Computed values

r2SCAN+rVV10 run on SnGeSeTe (P21/m) finished: unit cell volume = 225.3 Å³, number of atoms in the cell = 8
r2SCANh run on TlCa12Bi7Ge12O48 (R-3) finished: unit cell volume (hexagonal axes) = 3235 Å³, number of formula units Z = 3, volume per atom = 13.48 Å³
PBE run on SnPtCuIn (F-43m) finished: unit cell volume = 306.2 Å³, number of formula units Z = 4, volume per atom = 19.14 Å³
WC run on AlCoIrTi (F-43m) finished: unit cell volume = 212.3 Å³, number of formula units Z = 4
PET-OMat-S (machine-learned potential) run on CoRhRu (Pmm2) finished: unit cell volume (6 atoms) = 77.87 Å³
r2SCAN run on CuAsF6 (copper(I) hexafluoroarsenate) (C2/m) finished: unit cell volume (Z = 2) = 220.5 Å³
r2SCAN run on Mg2ThGe2 (P4/mmm) finished: unit cell volume (Z = 1) = 107.2 Å³
PET-MAD-S 1.6 (machine-learned potential) run on MoW2S9 (Cmmm) finished: unit cell volume (Z = 2) = 654.9 Å³